Calculated properties

Calculations on La3In2Sn (P-3m1) with r2SCAN yield a permittivity at 633 nm (ε1) of -7.8 and a permittivity at 633 nm (ε2) of 20. Calculations on SrPt3P (P4mm, tetragonal) with r2SCAN yield a mean Bader charge (Sr) of 1.43 e, a mean Bader charge (Pt) of -0.52 e and a mean Bader charge (P) of 0.12 e. Calculations on Ni(SO4)2 (C2/m, monoclinic) with r2SCAN+U+rVV10 and PBEsol+U yield a strongest infrared line of 558 cm-1, a strongest infrared line's intensity of 3574 km/mol, a total infrared intensity of 11726 km/mol and a highest polar longitudinal frequency of 1287 cm-1. With rVV10, we obtain for Sn2PbGeSe2Te2 (Pm, monoclinic) (+1.6% biaxial strain in the (001) plane, other dimensions held) a lowest optical phonon at the zone centre (negative if imaginary) of 17.26 cm⁻¹. With r2SCAN, we obtain for TaNbVMo (Imm2, orthorhombic) a net moment of 0.14 μB per atom. Calculations on Cu2Au (Immm, orthorhombic) with HSE06 yield a density of states within about 0.2 eV of the Fermi level of 0.215 states/eV per atom and a mean Fermi velocity of 12.13 10⁵ m/s. With HSE06, we obtain for the (21-1) surface of Gd11Y5O24 (C2) (ending in 3 O over 3 O, 3 O, 3 O and Gd5Y, from the bulk band edges) a surface ionization energy of 6.65 eV. With r2SCAN, we obtain for Sr2HgS3 (Fdd2) a net moment of 0.00 μB per atom. Calculations on zinc-blende InP with r2SCAN+rVV10 yield an elastic constant C33 of 99.7 GPa, an elastic constant C44 of 45.7 GPa and an elastic constant C66 of 45.7 GPa. In the lab, it shows a C44 of 46 GPa (cubic ZnS structure). Calculations on a-Sn0.73Ge0.21Zr0.06O2 with r2SCAN with HSE06's shift (remark: a learned potential made the glass) yield a refractive index at 633 nm of 1.989. With r2SCAN+rVV10 with HSE06 band edges, we obtain for H_i in WMoSe2S2 (P-6m2, hexagonal) a transition level above valence band (+1/0) of 1.21 eV and a transition level below conduction band (+1/0) of 0.05 eV. With r2SCAN, we obtain for the (001) surface of Cu2CoSnS4 (I-42m) a surface energy of 0.46 J/m². With r2SCAN, we obtain for YSb5O12 (R-3m) an energy above hull of 39 meV/atom, a cohesive energy of 4.67 eV/atom, a density of 6.06 g/cm³ and a formation energy with spin-orbit coupling of -1.825 eV/atom. With r2SCAN, we obtain for LaNi (Cmcm, orthorhombic) an interband ε2 (0.5 eV) of 38, an interband ε2 (0.75 eV) of 32, an interband ε2 (1 eV) of 29, an interband ε2 (1.25 eV) of 29, an interband ε2 (1.5 eV) of 25 and an interband ε2 (2 eV) of 24. Calculations on Ca3MnN3 (Cmcm) with PBEsol+DMFT (remark: not the ground state) yield a largest lasting moment of a d shell in the paramagnet of 1.994 μB and a largest instantaneous moment of a d shell of 2.446 μB. Calculations on Pd3BeZn2 (P4/mmm, tetragonal) with PBEsol yield a shear modulus of 73 GPa and a Young's modulus of 193 GPa. Calculations on Sc4Zr3TiIn4 (C2/m, monoclinic) with HISS yield a calculated band gap of 0.00 eV. With r2SCAN, we obtain for Nb2Pd3 (I4/mmm, tetragonal) a bulk modulus of 195 GPa. With HSE06 + SOC, we obtain for electrons in CdZr4(PO4)6 (R-3) (remark: The electrons are so heavy that they may hop rather than move in bands, which the calculation assumes) a Seebeck coefficient at 300 K (doping 1e+18 per cm³) of -725 μV/K, a Seebeck coefficient at 300 K (doping 1e+19 per cm³) of -526 μV/K, a Seebeck coefficient at 300 K (doping 1e+20 per cm³) of -326 μV/K and a Seebeck coefficient at 300 K (doping 1e+21 per cm³) of -105 μV/K. Calculations on RbIn4I5 (I4/m, tetragonal) (+2.25% biaxial strain in the (001) plane, other dimensions held) with PBE0+SOC yield a lowest optical phonon at the zone centre (negative if imaginary) of 17.38 cm⁻¹. Calculations on a substitutionally disordered alloy of InxGa1−xSe (x = 0.75) (R3m, rhombohedral) with HSE06 yield a calculated band gap with spin-orbit coupling of 1.27 eV and a calculated gap bowing of 0.20 eV. With rev-vdW-DF2, we obtain for Pb2HgS2I2 (C2/m, monoclinic) a calculated band gap of 1.94 eV. With PBEsol, we obtain for a neutral Y-on-Zn antisite in Y4AgZn (P4/mmm) (24-atom cell) a density of states within about 0.4 eV of the Fermi level of 1.239 states/eV per atom. Calculations on Ca2Ni3GaAs4 (P-4m2, tetragonal) with r2SCAN yield a field gradient Vzz (Ca) of 0.73 ×10²¹ V/m², a field gradient's asymmetry (Ca) of 0.63, a quadrupole coupling size (Ca) of 0.722 MHz, a highest NQR line (Ca) of 0.148 MHz, a field gradient Vzz (Ga) of -2.57 ×10²¹ V/m² and a field gradient's asymmetry (Ga) of 0.00. With DFT (r2SCAN), we obtain for FeTiSbO6 (P4_2nm, tetragonal) a band gap of the r2SCAN run from which G0W0 starts of 1.64 eV. With r2SCAN, we obtain for Li4TiO4 (Cmcm, orthorhombic) a volume of 9.9 Å³ per atom. With r2SCAN + SOC, we obtain for holes in orthorhombic As2O5 (remark: The holes are so heavy that they may hop rather than move in bands, which the calculation assumes) a Seebeck coefficient at 300 K (doping 1e+18 per cm³) of 749 μV/K, a Seebeck coefficient at 300 K (doping 1e+19 per cm³) of 551 μV/K, a Seebeck coefficient at 300 K (doping 1e+20 per cm³) of 353 μV/K and a Seebeck coefficient at 300 K (doping 1e+21 per cm³) of 159 μV/K. Calculations on RbAlF4(001) on TlAlF4(001) with r2SCAN+rVV10 with HSE06 band edges yield a valence offset (film less substrate) of -2.23 eV and a conduction offset (film less substrate) of 2.17 eV. Calculations on Cu3Sc3SiSe8 (P-4, tetragonal) with PET-MAD-S 1.6 (machine-learned potential) yield a volume of 24.6 Å³ per atom. With r2SCAN+rVV10 shifted to the HSE06 gap, we obtain for CeSe2I2 (C2/m) a calculated onset above band gap of 0.11 eV, an onset of direct absorption at 10 per μm of 1.84 eV, a direct absorption at 589 nm of 19 per μm and an efficiency of an ideal solar cell 0.5 μm thick by direct absorption of 27.6 %. Calculations on a (100)-cut slab of Co2Ge (about 7 Å thick, with Ni for the outermost Co) with PBEsol yield a mean distance to the nearest neighbour of 2.324 Å, a height between the outermost atoms of 6.520 Å and a distance from a replaced site to the nearest atom of the rest of the film of 2.327 Å. Calculations on Ni2PdF6 (P-31m, trigonal) with r2SCAN+U yield a magnetisation of 0.22 T.